La2NiIn8 [P4/mmm] | r2SCAN meta-GGA | shear modulus μ: 30.8 GPa | modulus of elasticity: 79.2 GPa | Poisson coefficient: 0.28 | ρ: 7.61 g/cm^3 | bulk modulus B: 61.3 GPa | universal elastic anisotropy (AU): 0.17
Ca₂Rh₄GaSn₃ [P-4m2] | r2SCAN meta-GGA | electric field gradient (EFG) Vzz at calcium nuclei: 0.63 ×10²¹ V/m² | EFG asymmetry parameter η at the Ca site: 0.08 | magnitude of CQ(Ca): 0.618 MHz | frequency of the uppermost Ca NQR line: 0.132 MHz | electric field gradient (EFG) Vzz at gallium nuclei: -0.83 ×10²¹ V/m² | EFG asymmetry parameter η at the Ga site: 0.00
Na₂TiF₆ [P-31m] | PET-MAD-S 1.6 (machine-learned potential) | K0: 50 GPa
TiBi2 [Fddd], (111) surface | r2SCAN meta-GGA | WF: 4.26 eV
MgHfSe₃(0001) surface [R-3] | r²SCAN+rVV10 | valence band maximum below the vacuum level: 6.43 eV
Zn₃P₂S₈ [P-4n2], electrons as charge carriers | HSE06 + SOC | maximum power factor per unit relaxation time (PF/τ) at 300 K: 5.6 ×10¹⁰ W/(m K² s) | maximum power factor per unit relaxation time (PF/τ) at 600 K: 14 ×10¹⁰ W/(m K² s) | maximum power factor per unit relaxation time (PF/τ) at 900 K: 22 ×10¹⁰ W/(m K² s)
NiSb2O6 [P42/mnm], (101) surface | r²SCAN+U | surface energy: 1.59 J/m^2
InSe₂ [C2/m] | HSE03 | calculated bandgap energy: 0.76 eV
Hf₁₀Ge₇ [P-31m] | BEEF-vdW | DOS near EF (about ±0.4 eV): 0.554 states/eV per atom
SiO₂ [C2] | DFT (PBEsol) | effective mass of electrons: 0.58 m_0 [experiment: SiO2 (amorphous): electron mass 0.5 m_e (film, tunnelling effective mass, thermally grown thin oxide, Fowler-Nordheim tunnelling)]
SrIn₄AgPd₂ [Immm] | r2SCAN meta-GGA | volume per atom: 22.5 Å³/atom
CuInZrTeSe₂ [Cmcm] | r²SCAN+rVV10 | avg. Bader charge (Cu): 0.21 e | avg. Bader charge (In): 0.67 e | avg. Bader charge (Zr): 1.91 e | avg. Bader charge (Te): -0.77 e | avg. Bader charge (Se): -1.01 e
body-centered cubic Ag | r2SCAN meta-GGA | intraband plasma frequency: 9.38 eV | root mean square (RMS) electron velocity on the Fermi surface: 14.7 ×10⁵ m/s | λ × ρ0: 8.35 ×10⁻¹⁶ Ω m² [experiment: Ag (Fm-3m): plasma energy 9.1 eV (300 K, infrared Drude fit)]
amorphous Ge50Sn10Te23S17 | r²SCAN+rVV10 (remark: a learned potential made the glass) | phonon heat capacity Cv(100 K) in the harmonic approximation: 0.210 kJ/(kg K) | phonon heat capacity Cv(150 K) in the harmonic approximation: 0.250 kJ/(kg K) | phonon heat capacity Cv(200 K) in the harmonic approximation: 0.269 kJ/(kg K) | phonon heat capacity Cv(250 K) in the harmonic approximation: 0.279 kJ/(kg K) | phonon heat capacity Cv(300 K) in the harmonic approximation: 0.286 kJ/(kg K) | phonon heat capacity Cv(400 K) in the harmonic approximation: 0.292 kJ/(kg K)
MgSnP₂O₇ [P-1] | r²SCAN shifted to the HSE06 gap | static index of refraction (electronic only): 1.78 | electronic part of the relative permittivity (εel): 3.18 | n at 589 nm: 1.82 | double refraction at long wavelengths: 0.037 | birefringence at 589 nm: 0.042 | Abbe value: 34
La4Rh3Si [Pmm2] | r2SCAN meta-GGA | average Bader volume of La: 23.1 Å^3 | average Bader volume of Rh: 26.1 Å^3 | average Bader volume of Si: 24.4 Å^3
YNb₃Fe₈ [P3m1] | r2SCAN meta-GGA | electric field gradient (EFG) Vzz at yttrium nuclei: 0.31 ×10²¹ V/m² | EFG asymmetry parameter η at the Y site: 0.00
Ag₃GaP₂O₈ [C2/m] | r2SCAN meta-GGA | volume per atom: 11.8 Å³/atom
Cu₆Zn₃Sn₃Se₄S₈ [Cm], copper-site chromium | the study of a defect (r²SCAN, against HSE06's band edges) | defect formation energy E_f (EF at midgap, most favorable chemical potentials): 1.54 eV
ordered Rb₀.₅K₀.₅Cl [R-3m] | r²SCAN+rVV10 | nearest-neighbour bond length d(K–Cl): 3.14 angstrom | nearest-neighbour bond length d(Rb–Cl): 3.25 angstrom
WRh₄Ir₂ [C2/m] | r2SCAN meta-GGA | real part of the dielectric function at 633 nm: -21 | imaginary part of the dielectric function at 633 nm: 40
Sr₃HfV₂O₉ [P-3m1], vanadium-site chromium, 1-in-4 replacement | HSE06 hybrid DFT | DOS near EF (about ±0.4 eV): 0.001 states/eV per atom | cell spin magnetic moment: 5 Bohr magnetons | maximum site-projected spin moment: 2.481 Bohr magnetons
CePtSi [P6₃/mmc], lattice parameters set to CeNiSi values | SevenNet-0 (machine-learned potential) | Voigt–Reuss–Hill shear modulus: 25.41 GPa | E_VRH: 72.66 GPa | elastic stiffness c11: 256.9 GPa | elastic stiffness c12: 230.9 GPa | elastic stiffness c13: 134.4 GPa | elastic stiffness c33: 162.8 GPa
Rh₄Si₃Sb [Pm] | r2SCAN meta-GGA | interband imaginary permittivity ε″ at 3 eV: 17 | interband imaginary permittivity ε″ at 5 eV: 12
Nd₂O₂Te [I4/mmm], electrons as charge carriers | r²SCAN + SOC | S (900 K, doping 1e+18 cm⁻³): -790 uV/K | S (900 K, doping 1e+19 cm⁻³): -591 uV/K | S (900 K, doping 1e+20 cm⁻³): -392 uV/K | S (900 K, doping 1e+21 cm⁻³): -187 uV/K
P21/m ZrTe3(10-1) on I-42d CuAlSe2(110) | r²SCAN+rVV10 with HSE06 band edges (remark: this method failed a lab check: a barrier's change between two metals on one substrate) | ΦBn: 1.45 eV | ΦBp: 0.86 eV
L12 Pd3Sn [Pm-3m], Re substituting for Pd, 1 in 24 | r2SCAN meta-GGA | substitutional energy: 2.81 eV
MgZrAl₂ [P4/mmm] | r2SCAN meta-GGA | average Bader volume of Mg: 6.0 Å^3 | average Bader volume of Zr: 19.2 Å^3 | average Bader volume of Al: 24.0 Å^3
zinc blende CdS [F-43m], sulfur vacancy | HSE06 hybrid DFT | (+2/0) charge transition level above the VBM: 1.47 eV | (+2/0) charge transition level below the CBM: 0.64 eV
BiSc₆Se₃ [P2₁/m] | r2SCAN meta-GGA | N(EF) including spin-orbit coupling: 0.65 per eV per atom
monoclinic HfO2 [P21/c], C on O's site next to interstitial F | HSE06 hybrid DFT (remark: the host may rearrange around C_O–F_i(-1); C_O–F_i can rearrange into a lower defect; F_i can rearrange into a lower defect) | binding energy of the complex for (C_{O}–Fᵢ)[-1] formed from C_{O}[0] + Fᵢ[-1] (positive = bound): 1.49 eV
In5Te6 [C2/m] | r²SCAN+SOC | DOS near EF (about ±0.4 eV): 0.260 states/eV per atom